Computed values

Crystal & Space group & Theory & Remark & Result \\
\hline
ReFePd & P3m1 & hybrid DFT (HSE06) & not the ground state; doubtful & volume of the unit cell 39.58 Å³; number of atoms in the cell 3 \\
orthorhombic HfNiRu5Zn & #38 & MACE-MPA-0 (machine-learned potential) & - & volume of the unit cell 231.8 Å³; number of formula units Z 2; volume per atom 14.49 Å³ \\
Ag3Ge5P6 & I-43m & DFT (r2SCAN) & - & volume of the unit cell 1112 Å³; number of atoms in the cell 56 \\
orthorhombic Pt5PdGe2Si & #38 & PET-OMAD-S (machine-learned potential) & - & volume of the unit cell (Z = 2) 266.3 Å³ \\
trigonal MgAl2SnO6 & #164 & DFT (LDA) & doubtful: it relaxed to a cell whose proportions differ from the given one's by over 8% & volume of the unit cell (Z = 1) 106.6 Å³; volume per atom 10.66 Å³ \\
cubic TiVRu2 & #225 & PET-OMAD-S (machine-learned potential) & - & volume of the unit cell 217.4 Å³; number of formula units Z 4; volume per atom 13.59 Å³ \\
rhombohedral CuSH & #160 & r2SCAN+rVV10 & - & volume of the unit cell (hexagonal axes, Z = 3) 124.7 Å³; volume per atom 13.86 Å³ \\
Sr5Sn2Ge & Pbcm & DFT (r2SCAN) & - & volume of the unit cell (32 atoms) 1161 Å³; volume per atom 36.28 Å³ \\